First-principles data

Crystal, Symmetry, Theory, Remark, Result
TeSe5, C2, PET-OMAD-S+D3(BJ) (machine-learned potential), doubtful: it relaxed to a cell whose proportions differ from the given one's by over 8%, unit cell volume (12 atoms) 283.5 Å³
Ti8Ta4CoNi3, No. 139, EAM (force field), doubtful: it relaxed to a cell whose proportions differ from the given one's by over 8%, conventional cell volume 514.6 Å³; number of formula units Z 2
KNa2Sc3Se6, No. 8, MACE-MPA-0+D3(BJ) (machine-learned potential), -, cell volume (24 atoms) 572.0 Å³; volume per atom 23.83 Å³
ZrNb3C3, R3m, MACE-MPA-0 (machine-learned potential), -, unit-cell volume (hexagonal axes) 274.1 Å³; number of formula units Z 3; volume per atom 13.05 Å³
TcIr2, No. 10, DFT-r2SCAN, -, unit cell volume 84.90 Å³; number of atoms in the cell 6; volume per atom 14.15 Å³
NbIr2, P-1, DFT-PBEsol, -, cell volume V (6 atoms) 90.51 Å³
AlCu, No. 187, DFT-r2SCAN, -, unit cell volume (2 atoms) 26.51 Å³; volume per atom 13.25 Å³
Sc3TiCu2Si3, No. 38, DFT-r2SCAN, -, unit cell volume (Z = 2) 294.1 Å³
In4NAs2Bi, R3m, DFT-HSE06, -, "cell volume (hexagonal axes, 24 atoms) 648.8 Å³"
Gd2Ni3Ge5, Ibam, PBE+U, -, volume of the unit cell 676.4 Å³; number of formula units Z 4
polar orthorhombic zirconia, -, DFT-PBEsol, -, volume of the unit cell 134.8 Å³; number of formula units Z 4; volume per atom 11.24 Å³
Cs2Mg3SnSb4, P42/mcm, DFT-PBE, -, volume of the unit cell 727.4 Å³; number of atoms in the cell 20